Calculated properties

formula, space group, system, theory, remark, result
In2FeLa6, P-62m, -, r2SCAN meta-GGA, -, max. atomic-sphere spin moment m_s 2.69 μB
half-Heusler PtTiGe, F-43m, -, PBE0, -, computed largest gap near E_F 2.325 eV; computed HOMO-LUMO gap 2.325 eV
Al2Co2Ge, P-3m1, -, r2SCAN meta-GGA, -, volume-normalized absorption cross section of a small nanosphere in water (400–700 nm) 16 μm²/μm³; volume-normalized absorption cross section of a small nanosphere in water (700–1350 nm) 8.6 μm²/μm³
Nb9O25P, I-4, -, r2SCAN meta-GGA, -, m_e* 1.50 m0
Ga2Se5, C2/c, -, HSE06+D3, -, volume 24 A^3/atom
KRhTe2, R-3m, -, PBEsol+DMFT, -, largest local d moment surviving at long times in the paramagnet 0.000 μB; highest instantaneous on-site magnetic moment of the d electrons 1.134 μB
Li2HfO3, C2/c, "Nd on Li's site, site 4e at 0 0.24 0.25", HSE06 hybrid DFT, 4f levels left out, E(−/2−) - E_VBM 5.73 eV; E_CBM - E(−/2−) 0.29 eV; E(2−/3−) - E_VBM 5.98 eV; E_CBM - E(2−/3−) 0.04 eV
VCu3Se2S2, Cmm2, -, r2SCAN meta-GGA, -, m_e*[100] 2.0 m0; electron effective mass m_e* along the b direction 2.1 m0; m_e*[001] 2.3 m0
paraelectric hexagonal GaYO3, -, -, r2SCAN shifted to the HSE06 gap, -, "E_onset (direct absorption, α = 1/μm) 4.81 eV; computed absorption onset relative to the band gap 0.43 eV; E_onset (direct absorption, α = 10/μm) 5.70 eV; direct-transition absorption coefficient α(589 nm) 0.00 per μm; ideal solar conversion efficiency of a 0.5 micron thick PV cell without phonon-assisted absorption 0.0 %"
MgB7, Imma, O interstitial (O_{i}), DFT (PBEsol), -, binding energy of a single interstitial O atom 3.84 eV; volume occupied by a single inserted O atom 8.2 Å3; net cell magnetic moment change ΔM for one added O atom 0.00 μB
Hf2Cr3Si, P63/mmc, -, r2SCAN meta-GGA, -, real part of the relative permittivity at 633 nm 0.28; imaginary part of the dielectric constant at a wavelength of 633 nm 29
Pd2Ge, P6_3/mmc, -, DFT (PBEsol), -, DOS within ~0.2 eV of E_F 0.521 states/eV per atom